Simulation summary

Cs3K3HgCl8 (R-3m); r²SCAN+rVV10; effective hole mass parallel to the ab plane 19 mₑ
Ba2VSi2O8 (P4bm); r²SCAN+U and HSE06; C11 194 GPa; C12 91.3 GPa; C13 49.7 GPa; C33 102 GPa; C44 31.7 GPa; C66 70.5 GPa
Sc2Mn3Si (P63/mmc); DFT (r2SCAN); Sc 3d electron count per atom (filled states) 1.9; DOS-weighted average of E − E_F over occupied Sc 3d states -1.67 eV; Mn 3d electron count per atom (filled states) 5.7; DOS-weighted average of E − E_F over occupied Mn 3d states -2.75 eV; Si 3p electron count per atom (filled states) 3.5; DOS-weighted average of E − E_F over occupied Si 3p states -3.37 eV
PaHSe2 (R3m); hybrid DFT (HSE06); calculated band gap E_g 1.99 eV
amorphous Si2N2O, La on Si's site, mean over sites, Fermi level at the valence band's top, against double hcp La and Si; DFT (r2SCAN) (remark: the same calculation in HSE06 failed its lab check in oxides; a learned potential made the glass); formation energy in charge state 0 0.80 eV; formation energy in charge state -1 1.18 eV
PbGdAgS3 (C2/m); DFT (r2SCAN); calculated minimum direct band gap 1.46 eV; calculated band-gap energy (incl. SOC) 1.27 eV
TlAsBr4 (C2/c); r²SCAN+rVV10; cell volume per atom 32.4 Å³/atom
V4W2Al3 (P-1); DFT (r2SCAN); formation energy -0.17 eV per atom
HfMnRh4Zn2 (P4/mmm); DFT (r2SCAN); electric field gradient (EFG) V_zz at hafnium nuclei 0.48 ×10²¹ V/m²; Hf quadrupolar asymmetry parameter η_Q 0.60; absolute value of eQV_zz/h at the hafnium nucleus 38.8 MHz; highest Hf NQR frequency 8.00 MHz; electric field gradient (EFG) V_zz at manganese nuclei -0.48 ×10²¹ V/m²; Mn quadrupolar asymmetry parameter η_Q 0.93
SrBi2ZrO6 (R3), electrons in the conduction band; r²SCAN + SOC; highest power factor normalised by the relaxation time at room temperature 11 ×10¹⁰ W/(m K² s); highest power factor normalised by the relaxation time at 600 K 18 ×10¹⁰ W/(m K² s); highest power factor normalised by the relaxation time at 900 K 20 ×10¹⁰ W/(m K² s)
C2H3CuN4S (P21/c); r²SCAN+rVV10; energy above the convex hull 286 meV per atom; cohesive energy 4.37 eV per atom; ρ_calc 2.63 g/cm3
C10H10Cl4I2N2O2U (C2/m); r²SCAN+rVV10; electric field gradient (EFG) V_zz at nitrogen nuclei 1.81 ×10²¹ V/m²; N quadrupolar asymmetry parameter η_Q 0.58; absolute value of eQV_zz/h at the nitrogen nucleus 0.894 MHz; highest N NQR frequency 0.800 MHz; electric field gradient (EFG) V_zz at uranium nuclei 75.9 ×10²¹ V/m²; U quadrupolar asymmetry parameter η_Q 0.02
YCd2SbO6 (R3); r²SCAN+rVV10; formation energy -2.15 eV per atom
RbCaBrCl2 (P4mm); r²SCAN+rVV10 shifted to the HSE06 gap; n(0) 1.65; high-frequency dielectric constant 2.72; index of refraction at 589 nm 1.67; static electronic birefringence 0.011; birefringence (λ = 589 nm) 0.013; Abbe number 41
Ag2GeP2 (I-42d); DFT (r2SCAN); formation energy -0.01 eV per atom
Sc2MnIn (P4/mmm); r²SCAN + SOC; spin-only magnetisation 0.42 T